DFT results

Formula, Space group, Method, Result
CuRb₂Br₃Cl, Immm, r²SCAN+U+rVV10, plasma frequency 1.59 eV; Fermi velocity vF (rms) 4.45 ×10⁵ m/s; resistivity–mean free path product (ρλ) 91.8 ×10⁻¹⁶ Ω m²; minimum unscreened plasma frequency 0.36 eV; maximum plasma energy ħω_p 1.99 eV; product of resistivity and electron mean free path along the most favourable axis 60.4 ×10⁻¹⁶ Ω m²
BaCu2Ga3, Cmcm, r2SCAN meta-GGA, plasma frequency 3.06 eV; Fermi velocity vF (rms) 5.54 ×10⁵ m/s; resistivity–mean free path product (ρλ) 30.6 ×10⁻¹⁶ Ω m²; minimum unscreened plasma frequency 1.94 eV; maximum plasma energy ħω_p 3.57 eV; product of resistivity and electron mean free path along the most favourable axis 23.0 ×10⁻¹⁶ Ω m²
Cr₃O₅, C2/c, r²SCAN+U, plasma frequency 0.70 eV; Fermi velocity vF (rms) 1.30 ×10⁵ m/s; resistivity–mean free path product (ρλ) 144 ×10⁻¹⁶ Ω m²; minimum unscreened plasma frequency 0.29 eV; maximum plasma energy ħω_p 1.09 eV; product of resistivity and electron mean free path along the most favourable axis 61.5 ×10⁻¹⁶ Ω m²
Au₆Pd₅Mg, Cmmm, r2SCAN meta-GGA, plasma frequency 5.56 eV; Fermi velocity vF (rms) 7.11 ×10⁵ m/s; resistivity–mean free path product (ρλ) 12.5 ×10⁻¹⁶ Ω m²; minimum unscreened plasma frequency 4.81 eV; maximum plasma energy ħω_p 5.92 eV; product of resistivity and electron mean free path along the most favourable axis 10.9 ×10⁻¹⁶ Ω m²
LaAg3Ti4O12, Im-3, r2SCAN meta-GGA, plasma frequency 1.48 eV; Fermi velocity vF (rms) 1.92 ×10⁵ m/s; resistivity–mean free path product (ρλ) 43.6 ×10⁻¹⁶ Ω m²; spin polarisation of the current -100 %
Pd₅MgSi, P4/mmm, r2SCAN meta-GGA, plasma frequency 5.26 eV; Fermi velocity vF (rms) 7.37 ×10⁵ m/s; resistivity–mean free path product (ρλ) 13.8 ×10⁻¹⁶ Ω m²; minimum unscreened plasma frequency 4.88 eV; maximum plasma energy ħω_p 5.94 eV; product of resistivity and electron mean free path along the most favourable axis 10.6 ×10⁻¹⁶ Ω m²
La₄Ge₅Si₂, P2/m, r2SCAN meta-GGA, plasma frequency 3.14 eV; Fermi velocity vF (rms) 4.53 ×10⁵ m/s; resistivity–mean free path product (ρλ) 24.8 ×10⁻¹⁶ Ω m²; minimum unscreened plasma frequency 2.52 eV; maximum plasma energy ħω_p 3.92 eV; product of resistivity and electron mean free path along the most favourable axis 17.0 ×10⁻¹⁶ Ω m²
V4Ni2Rh3, C2/m, r2SCAN meta-GGA, plasma frequency 2.88 eV; Fermi velocity vF (rms) 2.11 ×10⁵ m/s; resistivity–mean free path product (ρλ) 14.0 ×10⁻¹⁶ Ω m²; minimum unscreened plasma frequency 2.23 eV; maximum plasma energy ħω_p 3.54 eV; product of resistivity and electron mean free path along the most favourable axis 9.12 ×10⁻¹⁶ Ω m²